DFT results

r²SCAN gives Fe7Ge4 (P-6m2, no. 187) a crystallographic density D_x of 7.84 g cm⁻³.
r2SCAN+rVV10 gives ZrTiSe4 (P2/m, no. 10) a crystallographic density D_x of 5.27 g cm⁻³, an energy above the lowest-energy combination of other phases of 19 meV per atom and a cohesive energy per atom of 5.02 eV per atom.
r²SCAN predicts that Cu2ZnO2 (P41212, no. 92) has a crystallographic density D_x of 6.20 g cm⁻³, an energy above the lowest-energy combination of other phases of 59 meV per atom and a cohesive energy per atom of 3.89 eV per atom.
r2SCAN+rVV10 gives GaNbWS5 (P1, no. 1) (ISPIN = 1) a crystallographic density D_x of 5.42 g cm⁻³, a cohesive energy per atom of 5.17 eV per atom and a DOS at the Fermi level of 0.344 per eV per atom.
r²SCAN gives ZnWN2 (P3m1) a crystallographic density D_x of 11.23 g cm⁻³, an energy above the lowest-energy combination of other phases of 39 meV per atom and a cohesive energy per atom of 5.16 eV per atom.
r²SCAN gives NaCl-type calcium telluride a crystallographic density D_x of 4.29 g cm⁻³, an energy above the lowest-energy combination of other phases of -1006 meV per atom and a cohesive energy per atom of 4.10 eV per atom. In experiments on it, the density is 4.33 g/cm³ (B1) and the cohesive energy is 662 kJ/mol (heats of formation).
r²SCAN predicts that amorphous Fe57Ni27Ta16 alloy (remark: a learned potential made the glass; some cells are partly ordered) has a mass density ρ_m of 10.1 g cm⁻³.
r2SCAN+rVV10 predicts that Y2P2Se6 (P21, no. 4) (ISPIN = 1) has a crystallographic density D_x of 4.81 g cm⁻³ and a cohesive energy per atom of 4.26 eV per atom.
r²SCAN predicts that Ba5Bi2O2 (Ima2, no. 46) has a crystallographic density D_x of 5.81 g cm⁻³, an energy above the lowest-energy combination of other phases of 29 meV per atom and a cohesive energy per atom of 4.17 eV per atom.
r²SCAN gives ThZnAsN (Pmmn, no. 59) a crystallographic density D_x of 7.46 g cm⁻³, an energy above the lowest-energy combination of other phases of 79 meV per atom and a cohesive energy per atom of 5.01 eV per atom.
r2SCAN+rVV10 predicts that HfTiSe3 (C2/m) has a crystallographic density D_x of 6.96 g cm⁻³, a cohesive energy per atom of 5.35 eV per atom and a DOS at the Fermi level of 0.252 per eV per atom.
r²SCAN predicts that nickel dicyanamide (P42/mnm, no. 136) (remark: elastically unstable) has a crystallographic density D_x of 1.96 g cm⁻³.
r2SCAN+rVV10 predicts that AuSbF2 (I4/mcm, no. 140) has a crystallographic density D_x of 6.71 g cm⁻³, an energy above the lowest-energy combination of other phases of 312 meV per atom and a cohesive energy per atom of 3.46 eV per atom.
r2SCAN+rVV10 predicts that Ca2AlGeO6 (Fm-3m, no. 225) has a crystallographic density D_x of 4.46 g cm⁻³, an energy above the lowest-energy combination of other phases of 108 meV per atom, a cohesive energy per atom of 5.67 eV per atom and a DOS at the Fermi level of 0.38 per eV per atom.
r²SCAN predicts that K3OsN3 (P63/m) has a crystallographic density D_x of 3.61 g cm⁻³, an energy above the lowest-energy combination of other phases of 7 meV per atom and a cohesive energy per atom of 3.85 eV per atom.
r2SCAN+rVV10 gives a-Zn0.74Mg0.15Ge0.11O1.11 (remark: a learned potential made the glass) a mass density ρ_m of 5.03 g cm⁻³.
r²SCAN predicts that Sr2Pt3ZnSb4 (P-4m2, no. 115) has a crystallographic density D_x of 9.23 g cm⁻³.
r2SCAN+rVV10 predicts that Ce4RuAt5 (C2/m, no. 12) has a crystallographic density D_x of 7.31 g cm⁻³.
r2SCAN+rVV10 predicts that BiCuVO5 (P21/c) has a crystallographic density D_x of 6.15 g cm⁻³ and a cohesive energy per atom of 5.01 eV per atom.
r2SCAN+rVV10 predicts that SrAuGa (Pnma, no. 62) has a crystallographic density D_x of 8.48 g cm⁻³, an energy above the lowest-energy combination of other phases of 22 meV per atom, a cohesive energy per atom of 3.62 eV per atom and a DOS at the Fermi level of 0.43 per eV per atom.
r2SCAN+U gives gallium ferrite (Cm, no. 8) a crystallographic density D_x of 5.32 g cm⁻³ and an energy above the lowest-energy combination of other phases of 35 meV per atom. When FeGaO3 (orthorhombic, Pna21) is measured, the density is 5.53 g/cm³ (single crystal, X-ray density, Ga(2-x)Fe(x)O3 with x near 1, X-ray diffraction).
r2SCAN+rVV10 gives Hf4MoN4 (I4/m, no. 87) a crystallographic density D_x of 13.06 g cm⁻³, an energy above the lowest-energy combination of other phases of 152 meV per atom, a cohesive energy per atom of 7.42 eV per atom and a DOS at the Fermi level of 0.14 per eV per atom.
r²SCAN gives SrCaWO5 (P212121, no. 19) a crystallographic density D_x of 6.17 g cm⁻³ and a cohesive energy per atom of 6.21 eV per atom.
r²SCAN gives Sr2MgGa4Al3 (P-4m2, no. 115) a crystallographic density D_x of 4.26 g cm⁻³.